Simulation summary

Q: What does r²SCAN give for the magnesium cobalt nitride MgCoN [P4_2/mmc]?
A: The net magnetic moment is 0.00 μB/formula unit.

Task: estimate the r²SCAN result for Fe2Co5 intermetallic [C2/m].
Answer: total magnetic moment 15.24 μB/formula unit

Task: estimate the HSEsol result for the magnesium zinc beryllium telluride MgZn2BeTe4 [I-4].
Answer: net magnetic moment per formula unit 0.00 μB

Task: estimate the BEEF-vdW result for SnVSSe3 [Pm] (remark: another spin order may be lower).
Answer: net moment per formula unit 0.82 μB